Crystal & Method & Remark & Result \\
\hline
Al3W/amorphous HfO2 gate stack & r2SCAN meta-GGA & a learned potential made the glass & vacuum work function of the separated metal slab 4.215 eV; unrelaxed work of separation 2.052 J m⁻² \\
Mo3Sn/amorphous Al2O3 gate stack & r2SCAN meta-GGA & a learned potential made the glass & vacuum work function of the separated metal slab 4.27 eV; unrelaxed work of separation 0.761 J m⁻² \\
TcTi/amorphous Al2O3 gate stack & r2SCAN meta-GGA & a learned potential made the glass & vacuum work function of the separated metal slab 3.71 eV; unrelaxed work of separation 3.18 J m⁻² \\
crystalline Re/amorphous HfO2 gate stack, with 4.5 interfacial O atoms per nm² & r2SCAN meta-GGA & a learned potential made the glass & vacuum work function of the separated metal slab 5.365 eV; unrelaxed work of separation 1.905 J m⁻² \\
crystalline V/amorphous HfO2 gate stack & r2SCAN meta-GGA & a learned potential made the glass & vacuum work function of the separated metal slab 4.660 eV; unrelaxed work of separation 3.660 J m⁻² \\
PbTi/amorphous ZrO2 gate stack & r2SCAN meta-GGA & a learned potential made the glass & vacuum work function of the separated metal slab 3.67 eV; unrelaxed work of separation 1.38 J m⁻² \\
Fe3Tc/amorphous ZrO2 gate stack & r2SCAN meta-GGA & a learned potential made the glass & vacuum work function of the separated metal slab 4.13 eV; unrelaxed work of separation 2.34 J m⁻² \\
crystalline Ta3MoC4 on amorphous HfSiO4 & r2SCAN meta-GGA & a learned potential made the glass & vacuum work function of the separated metal slab 3.756 eV; unrelaxed work of separation 1.282 J m⁻² \\
crystalline RuTi on amorphous HfSiO4 with 4.5 O/nm² between them & r2SCAN meta-GGA & a learned potential made the glass & vacuum work function of the separated metal slab 4.225 eV; unrelaxed work of separation 2.416 J m⁻² \\
largely disordered HfLa/amorphous ZrO2 gate stack, with 7 interfacial O atoms per nm² & r2SCAN meta-GGA & a learned potential made the glass & vacuum work function of the separated metal slab 2.818 eV \\
ReY/amorphous ZrO2 gate stack & r2SCAN meta-GGA & a learned potential made the glass & vacuum work function of the separated metal slab 3.115 eV; unrelaxed work of separation 3.695 J m⁻² \\
crystalline TcW/amorphous ZrO2 gate stack, with 4.5 interfacial O atoms per nm² & r2SCAN meta-GGA & a learned potential made the glass & vacuum work function of the separated metal slab 5.624 eV; unrelaxed work of separation 3.828 J m⁻² \\
crystalline Hf3ScC4/amorphous HfSiO4 gate stack, with 4.5 interfacial O atoms per nm² & r2SCAN meta-GGA & a learned potential made the glass & vacuum work function of the separated metal slab 4.272 eV \\
crystalline W3Ag/amorphous HfO2 gate stack, with 7 interfacial O atoms per nm² & r2SCAN meta-GGA & a learned potential made the glass & vacuum work function of the separated metal slab 5.534 eV; unrelaxed work of separation 2.633 J m⁻² \\
IrV/amorphous ZrO2 gate stack & r2SCAN meta-GGA & a learned potential made the glass & vacuum work function of the separated metal slab 4.14 eV; unrelaxed work of separation 3.28 J m⁻² \\